Computed values

H<sub>6</sub>O<sub>13</sub>N<sub>4</sub> (P1, #1) was studied in derived from HSE06, and from the study of self-trapping (r2SCAN+rVV10, with the carrier's self-interaction removed), with any spin-orbit correction, where its calculated energy gap, corrected for any spin-orbit coupling, minus the depth of the self-trapped hole (STH) state measured from the VBM equals 1.36 eV.